First-principles data

a-ITO (In:Sn = 51:49) / r²SCAN+rVV10 (remark: a learned potential made the glass) / optical relative permittivity ε_opt: 4.48 / ε_static: 16.6
a-Ge-Se-Te (38 at.% Se and 12 at.% Te, balance Ge) / r²SCAN+rVV10 (remark: a learned potential made the glass) / optical relative permittivity ε_opt: 14.4 / ε_static: 28.9
a-(Hf0.77Ti0.23)O2 / r²SCAN+rVV10 (remark: a learned potential made the glass) / optical relative permittivity ε_opt: 4.69 / ε_static: 21.6
amorphous La37Sc24Ti23Zr16 oxide / r²SCAN+rVV10 (remark: a learned potential made the glass) / optical relative permittivity ε_opt: 4.47 / ε_static: 22.9
a-Zr-Nb-Hf-O (cation ratio Zr:Nb:Hf = 38:33:29) / r²SCAN+rVV10 (remark: a learned potential made the glass) / optical relative permittivity ε_opt: 4.70 / ε_static: 22.6
a-Zn-Ga-O (cation ratio Zn:Ga = 62:38) / r²SCAN+rVV10 (remark: a learned potential made the glass) / optical relative permittivity ε_opt: 3.89 / ε_static: 13.8
a-ZTO (Zn:Sn = 60:40) / r²SCAN+rVV10 (remark: a learned potential made the glass) / optical relative permittivity ε_opt: 4.34 / ε_static: 15.2
a-Hf-La-Si-Ba-O (cation ratio Hf:La:Si:Ba = 58:28:8:6) / r²SCAN+rVV10 (remark: a learned potential made the glass) / optical relative permittivity ε_opt: 4.03 / ε_static: 19.7
a-Zr-Ta-Al-O (cation ratio Zr:Ta:Al = 51:34:15) / r²SCAN+rVV10 (remark: a learned potential made the glass) / optical relative permittivity ε_opt: 4.28 / ε_static: 20.1
amorphous Hf55Si26Al19 oxide / r²SCAN+rVV10 (remark: a learned potential made the glass) / optical relative permittivity ε_opt: 3.44 / ε_static: 11.7
a-Hf20.8Lu15.8Al5O29.2N29.2 / r²SCAN+rVV10 (remark: a learned potential made the glass) / optical relative permittivity ε_opt: 5.46 / ε_static: 21.6
a-Si:H (38 at.% H, mass density 1.868 g cm⁻³) / r²SCAN+rVV10 (remark: a learned potential made the glass) / optical relative permittivity ε_opt: 8.78 / ε_static: 10.1
a-Hf-Sc-O (cation ratio Hf:Sc = 65:35) / r²SCAN+rVV10 (remark: a learned potential made the glass) / optical relative permittivity ε_opt: 4.30 / ε_static: 19.2
a-Zr-Ta-O (cation ratio Zr:Ta = 57:43) / r²SCAN+rVV10 (remark: a learned potential made the glass) / optical relative permittivity ε_opt: 4.58 / ε_static: 21.5
a-Y-Si-O (cation ratio Y:Si = 59:41) / r²SCAN+rVV10 (remark: a learned potential made the glass) / optical relative permittivity ε_opt: 3.26 / ε_static: 12.6
a-Si30.3La5.7Zr1.9O40.4N21.7 / r²SCAN+rVV10 (remark: a learned potential made the glass) / optical relative permittivity ε_opt: 3.30 / ε_static: 10.0
a-Se-As (47 at.% As, balance Se) / r²SCAN+rVV10 (remark: a learned potential made the glass) / optical relative permittivity ε_opt: 8.37 / ε_static: 11.6
a-Ge-Te-Sn-Se (35 at.% Te, 15 at.% Sn and 15 at.% Se, balance Ge) / r²SCAN+rVV10 (remark: a learned potential made the glass) / optical relative permittivity ε_opt: 19.1 / ε_static: 37.1
a-Y32.3Al8.6O55N4.1 / r²SCAN+rVV10 (remark: a learned potential made the glass) / optical relative permittivity ε_opt: 3.91 / ε_static: 17.7
a-Si26.4Mg7.2Y4.7Al4.3O25.3N32.1 / r²SCAN+rVV10 (remark: a learned potential made the glass) / optical relative permittivity ε_opt: 3.54 / ε_static: 10.1
a-(Al0.89La0.11)2O3 / r²SCAN+rVV10 (remark: a learned potential made the glass) / optical relative permittivity ε_opt: 3.00 / ε_static: 10.9
a-Al21.5B10.2Si7.4O57.8N3 / r²SCAN+rVV10 (remark: a learned potential made the glass) / optical relative permittivity ε_opt: 2.59 / ε_static: 6.60
a-IGZO (In:Ga:Zn = 57:33:10) / r²SCAN+rVV10 (remark: a learned potential made the glass) / optical relative permittivity ε_opt: 4.18 / ε_static: 14.8
a-Sn-Zn-Al-Ga-O (cation ratio Sn:Zn:Al:Ga = 42:27:25:6) / r²SCAN+rVV10 (remark: a learned potential made the glass) / optical relative permittivity ε_opt: 3.78 / ε_static: 12.9